Calculated properties

* antiperovskite InLa3N: r²SCAN+rVV10 G 47 GPa, Young's modulus 115 GPa